First-principles data

r2SCAN+rVV10 with HSE06 band edges run on actinium(III) chloride in P63/m, vacant Cl site (VCl) finished: emission FWHM at 300 K for hole capture in charge state 0 = 0.57 eV
r2SCAN+rVV10 with HSE06 band edges run on Mg2Na14Te9 in P-3, vacant Te site (VTe), position 1a, x/a = 0, y/b = 0, z/c = 0 (remark: further charges may be stable) finished: emission FWHM at 300 K for hole capture in charge state +1 = 0.45 eV
r2SCAN with HSE06 band edges run on lithiowodginite (LiO8Ta3), Ce atom occupying a Li lattice site (CeLi) (remark: further charges may be stable) finished: emission FWHM at 300 K for hole capture in charge state +2 = 0.66 eV
HSE06 run on rutile tin(IV) oxide, Li atom occupying a Sn lattice site (LiSn) (remark: further charges may be stable) finished: emission FWHM at 300 K for hole capture in charge state -2 = 0.54 eV